- BaAg2SiSe2S2 [C2]: r²SCAN+rVV10 vibrational entropy at 50 K 60.8 J/(mol K), vibrational entropy at 100 K 135.2 J/(mol K), vibrational entropy at 200 K 240.8 J/(mol K), vibrational entropy at 298 K 312.0 J/(mol K), vibrational entropy at 600 K 445.6 J/(mol K), vibrational entropy at 1000 K 545.6 J/(mol K)
- PdPtGe [P4/nmm]: PBEsol+DMFT Sommerfeld coefficient 1.029 mJ/(mol K²)
- NaBaAg2Te4 [I4mm]: r²SCAN+rVV10 distance to the convex hull 11 meV per atom, cohesive energy (E_coh) 3.26 eV atom⁻¹, N(E_F) 0.21 per eV per atom, band value of the electronic specific heat coefficient 4.00 mJ/(mol K²), calculated density 6.34 g/cm^3, E_form (SOC) -0.792 eV atom⁻¹
- Y4CNS2 [P-3m1]: r2SCAN distance to the convex hull 60 meV per atom, cohesive energy (E_coh) 6.15 eV atom⁻¹, N(E_F) 0.25 per eV per atom, band value of the electronic specific heat coefficient 4.72 mJ/(mol K²), calculated density 4.99 g/cm^3
- MgPdPtCu [Pmmm]: r2SCAN distance to the convex hull 13 meV per atom, cohesive energy (E_coh) 4.37 eV atom⁻¹, N(E_F) 0.36 per eV per atom, band value of the electronic specific heat coefficient 3.40 mJ/(mol K²), calculated density 11.31 g/cm^3, E_form (SOC) -0.504 eV atom⁻¹
- ordered Mg0.75Zn0.25O [Cm]: r2SCAN vibrational entropy at 50 K 1.4 J/(mol K), vibrational entropy at 100 K 6.4 J/(mol K), vibrational entropy at 200 K 20.0 J/(mol K), vibrational entropy at 298 K 33.0 J/(mol K), vibrational entropy at 600 K 62.4 J/(mol K), vibrational entropy at 1000 K 86.6 J/(mol K)
- TiPdPt2 [P4/mmm]: r2SCAN distance to the convex hull 5 meV per atom, cohesive energy (E_coh) 5.89 eV atom⁻¹, N(E_F) 0.22 per eV per atom, band value of the electronic specific heat coefficient 2.04 mJ/(mol K²), calculated density 15.12 g/cm^3, E_form (SOC) -0.838 eV atom⁻¹
- La3Cu9Zn2 [Immm]: r2SCAN distance to the convex hull 33 meV per atom, cohesive energy (E_coh) 3.73 eV atom⁻¹, N(E_F) 0.45 per eV per atom, band value of the electronic specific heat coefficient 15.0 mJ/(mol K²), calculated density 7.72 g/cm^3
- AgVS2 [P6_3/mmc]: r2SCAN distance to the convex hull 6 meV per atom, cohesive energy (E_coh) 4.18 eV atom⁻¹, N(E_F) 0.04 per eV per atom, band value of the electronic specific heat coefficient 0.32 mJ/(mol K²), calculated density 5.30 g/cm^3
- LaY5Al6 [Immm]: r2SCAN distance to the convex hull 54 meV per atom, cohesive energy (E_coh) 4.26 eV atom⁻¹, N(E_F) 0.37 per eV per atom, band value of the electronic specific heat coefficient 10.3 mJ/(mol K²), calculated density 4.29 g/cm^3
- Ni5CuGa6 [Cmmm]: r2SCAN distance to the convex hull 73 meV per atom, cohesive energy (E_coh) 3.99 eV atom⁻¹, N(E_F) 0.34 per eV per atom, band value of the electronic specific heat coefficient 9.7 mJ/(mol K²), calculated density 8.87 g/cm^3
- Ni4Zn5 [I4/mmm]: PBEsol+DMFT Sommerfeld coefficient 12.312 mJ/(mol K²)
- Pd14AgGe [Amm2]: r2SCAN distance to the convex hull 56 meV per atom, cohesive energy (E_coh) 4.08 eV atom⁻¹, N(E_F) 1.16 per eV per atom, band value of the electronic specific heat coefficient 43.7 mJ/(mol K²), calculated density 11.52 g/cm^3
- Pt3Pd [Cmmm], on the lattice of Pt3Cu: PBEsol+DMFT Sommerfeld coefficient 16.176 mJ/(mol K²)
- GeAsTe2 [Pmmm]: r²SCAN+rVV10 distance to the convex hull 109 meV per atom, cohesive energy (E_coh) 2.96 eV atom⁻¹, N(E_F) 0.48 per eV per atom, band value of the electronic specific heat coefficient 4.48 mJ/(mol K²), calculated density 6.53 g/cm^3, E_form (SOC) 0.076 eV atom⁻¹
- W5MoN6 [P3m1], (0001) biaxial strain, ε = +2%: PBEsol+DMFT Sommerfeld coefficient 18.61 mJ/(mol K²)